Computed values

| Crystal | Symmetry | Functional | Result |
|---|---|---|---|
| iron silicide FeSi | Pm-3m | DFT-LDA | volume of the conventional unit cell 19.86 Å³; number of atoms in the cell 2 |
| anti-La2O3-type Mg$_{3}$Sb$_{2}$ | - | r²SCAN0 | volume of the conventional unit cell (Z = 1) 129.4 Å³ |
| Sr$_{4}$BiNTe | I4mm | r²SCAN+rVV10 | volume of the conventional unit cell 439.3 Å³; number of atoms in the cell 14; volume per atom 31.38 Å³ |
| intermetallic V$_{2}$Bi | I4/mmm | r²SCAN | volume of the conventional unit cell 247.9 Å³; number of atoms in the cell 12 |
| Ca$_{2}$Mg(CO$_{3}$)$_{3}$ | Cc | r²SCAN | volume of the conventional unit cell (60 atoms) 690.0 Å³ |
| Li$_{2}$CuTaSe$_{2}$S$_{2}$ | Fmm2 | r²SCAN | volume of the conventional unit cell 703.1 Å³; number of atoms in the cell 32 |
| Y6TeS12 | R-3 | HSE | volume of the conventional unit cell (hexagonal axes) 1351 Å³; number of formula units Z 3 |
| cobalt tungsten phosphide CoWP$_{2}$ | P6$_{3}$/mmc | r²SCAN | volume of the conventional unit cell 104.5 Å³; number of formula units Z 2 |
| Ga | Cmce | DFT-LDA | volume of the conventional unit cell 149.3 Å³; number of atoms in the cell 8 |
| CsNa2H3 | Immm | r²SCAN | volume of the conventional unit cell (Z = 2) 234.9 Å³ |
| B82-Zr2Al | P63/mmc | MACE-MPA-0 (machine-learned potential) | volume of the conventional unit cell (Z = 2) 122.5 Å³ |
| intermetallic VPd$_{4}$Au$_{3}$ | Fmmm | GGA-PBEsol | volume of the conventional unit cell 487.6 Å³; number of formula units Z 4 |
| Ta4Nb5 | P-3m1 | PET-MAD-S 1.6 (machine-learned potential) | volume of the conventional unit cell (9 atoms) 164.0 Å³ |
| nickel oxide NiO | P4/nmm | DFT-LDA | volume of the conventional unit cell 37.43 Å³; number of formula units Z 2 |
| Zr4I8Br3Cl | Cm | rev-vdW-DF2 | volume of the conventional unit cell 1134 Å³; number of formula units Z 2; volume per atom 35.45 Å³ |
| Ga$_{2}$Te$_{2}$Se | Cm | rVV10 | volume of the conventional unit cell (20 atoms) 609.1 Å³ |
| silver bismuth tungsten selenide Ag$_{18}$Bi$_{5}$WSe$_{18}$ | P1 | r²SCAN | volume of the conventional unit cell (42 atoms) 1028 Å³; volume per atom 24.47 Å³ |
| intermetallic Rh$_{2}$ZnAl | Fm-3m | PET-OMat-S (machine-learned potential) | volume of the conventional unit cell (16 atoms) 217.9 Å³ |
| Li$_{2}$Cu$_{2}$SiTe$_{3}$Se | Pnma | r²SCAN | volume of the conventional unit cell (36 atoms) 846.4 Å³ |
| NaAsS2 | P21/c | r²SCAN | volume of the conventional unit cell (Z = 4) 379.8 Å³ |
| intermetallic CoPd$_{2}$Cu$_{4}$ | R3m | MACE-MPA-0 (machine-learned potential) | volume of the conventional unit cell (hexagonal axes) 274.2 Å³; number of formula units Z 3; volume per atom 13.06 Å³ |
| calcium mercury germanide Ca$_{2}$HgGe | Fm-3m | HSE | volume of the conventional unit cell 412.4 Å³; number of atoms in the cell 16 |
| rock-salt PbS | - | PET-OMAD-S (machine-learned potential) | volume of the conventional unit cell (8 atoms) 205.9 Å³ |
| CsIF | I4/mmm | r²SCAN+rVV10 | volume of the conventional unit cell 398.3 Å³; number of formula units Z 4; volume per atom 33.19 Å³ |